Mo$_{2}$CdMgSr$_{2}$Ba$_{2}$O$_{12}$ (#148) by r²SCAN+rVV10 -> conventional cell volume (hexagonal axes) 797.4 Å³, number of formula units Z 3